First-principles data

r2SCAN+rVV10 gives a (111) slab of cubic Gd3GaO [Pm-3m, #221] a γ_surf of 1.29 J/m².

rigid-ion Morse (force field) predicts that orthorhombic Mg3ZnO4 [Pmmm, #47] (-2.4% biaxial strain in the (001) plane) has a volume per atom of 9.1 Å3/atom.

r2SCAN+rVV10 shifted to the HSE06 gap gives triclinic C15H11BrO3S [P-1, #2] a photon energy hν at the 1 per micron onset of direct absorption of 3.92 eV, a theoretical offset of the absorption onset above the band gap of 0.01 eV, a photon energy hν at the 10 per micron onset of direct absorption of 3.92 eV, a direct optical absorption coefficient α at λ = 589 nm of 0.00 per μm and a limiting efficiency of a 0.5-micrometre-thick solar cell based on the direct absorption spectrum of 0.1 %.

r2SCAN predicts that hexagonal BaNb3S6 [P6_3/mcm, #193] (remark: metallic, and in good metals electrons carry most of the heat) has a Pugh ratio (K/G) of 1.83, a longitudinal elastic wave velocity (v_l) of 5.09 km s⁻¹, a sound velocity v_T (shear mode) of 2.87 km s⁻¹, an average sound speed v_avg of 3.19 km s⁻¹, a characteristic Debye temperature Θ of 331 K and a minimum phonon thermal conductivity of 0.73 W/(m K).

r2SCAN predicts that CoTa3S6 [P6322] has a maximum spin moment within an atomic sphere of 2.08 μ_B and a ΔE (lowest non-altermagnetic order minus lowest altermagnetic order) of -15 meV per magnetic atom.

PET-OMat-S (machine-learned potential) gives tetragonal Ni2CuSn [P4/mmm, #123] (remark: without LO-TO splitting) an ω_max(Γ) of 234 cm⁻¹.

PBEsol gives trigonal Ge3Sn4 [P-3m1, #164] an enthalpy of formation of 0.11 eV per atom.

r2SCAN gives hexagonal VPt3 [P6_3/mmc, #194] (spins ferromagnetic) a net spin moment of 0.28 μ_B/atom. As measured, VPt3 (Cu3Au type, Pm-3m) has a saturation moment per atom of 0.0253 μB (atomically ordered).

vdW-DF2 predicts that Sb2OSe2 [Cmc21] has a volume per atom of 27.2 Å3/atom.

r2SCAN+rVV10 gives hexagonal Cs3OAt [P6_3/mmc, #194] a shear modulus G of 7.0 GPa, an elastic modulus of 17.6 GPa, a negative ratio of transverse to axial strain of 0.25, a ρ of 5.15 g/cm³, a bulk modulus of elasticity of 11.7 GPa and an elastic anisotropy index Aᵁ of 0.53.

r2SCAN gives CuMn2GeS4 [I-42m] an imaginary dielectric function ε_2 (interband only) at 0.5 eV of 1.2, an imaginary dielectric function ε_2 (interband only) at 0.75 eV of 1.6, an imaginary dielectric function ε_2 (interband only) at 1 eV of 2.4, an imaginary dielectric function ε_2 (interband only) at 1.25 eV of 9.7, an imaginary dielectric function ε_2 (interband only) at 1.5 eV of 9.6 and an imaginary dielectric function ε_2 (interband only) at 2 eV of 5.6.

r2SCAN gives cubic MnCoRhSi [F-43m, #216] an enthalpy of formation of -0.59 eV per atom.

HSE06 gives I_O in amorphous Ta28.57O71.43 (at.%) (remark: this method failed its lab check; a learned potential made the glass; the carrier often lies away from the defect) a SD of the (+1/-1) level above E_V over sites of 0.08 eV.

r2SCAN predicts that monoclinic Cu2F5 [C2/c, #15] (at 300 K) has a lattice contribution to the thermal conductivity parallel to a of 3.6 W/(m K), a b-direction phonon thermal conductivity k_ph of 5.0 W/(m K) and a lattice thermal conductivity along the c axis of 7.0 W/(m K).

r2SCAN gives orthorhombic CaFe5Si3 [Cmcm, #63] a worst-axis resistivity scaling figure of merit ρ_0 × λ of 28.8 ×10⁻¹⁶ Ω m² and a charge-current spin polarization P_j of 47 %.

PBEsol gives monoclinic MgLa2TiO6 [C2/m, #12] a Voigt–Reuss–Hill shear modulus of 82.95 GPa, an E_Hill of 212.2 GPa, a Poisson's ratio (Voigt–Reuss–Hill average) of 0.279, a longitudinal wave speed c_L in a polycrystal of 6.615 km s⁻¹ and a transverse acoustic velocity v_T in polycrystalline form of 3.662 km s⁻¹.

r2SCAN gives monoclinic Ag3Rh2NpS6 [C2/m, #12] a hole effective mass at 5° from the normal to the bc plane of 0.95 m₀, an effective hole mass parallel to b of 0.97 m₀ and a hole eff. mass (5° from c) of 2.3 m₀.

r2SCAN+rVV10 predicts that orthorhombic Cs4RbCl5 [Immm, #71] has an effective hole mass parallel to b of 2.5 m₀, a hole effective mass along the a axis of 17 m₀ and an effective mass of holes in the c direction of 25 m₀.

r2SCAN+rVV10 with HSE06 band edges predicts that a BaNb7O9(001) contact to NaBr(100) (remark: this method failed a lab check: a barrier's change between two metals on one substrate) has a Schottky barrier Φ_n of 2.29 eV and a Schottky barrier Φ_p of 3.05 eV.

r2SCAN+rVV10 gives rhombohedral Na3Tl3CaBr8 [R-3m, #166] a volume per atom of 32.1 Å3/atom.

r2SCAN+rVV10 gives K2CePa2Se6 [C2/m] a net spin moment of 0.36 μ_B/atom.

r2SCAN0 gives tetragonal Ag3CuS2 [I4_1/amd, #141] (on the r2SCAN structure) a theoretical electronic band gap of 1.89 eV. Experiment gives it a band gap of 1.05 eV (tetragonal, 298 K, direct, approximate value).

r2SCAN gives tetragonal Mg3AgIn2 [P4/mmm, #123] an Ag-4d N(E_F) per eV per Ag atom of 0.031, an In-5s N(E_F) per eV per In atom of 0.13 and an In-5p N(E_F) per eV per In atom of 0.44.

BEEF-vdW gives MgNi2Al [P4/mmm] an enthalpy of formation of -0.42 eV per atom.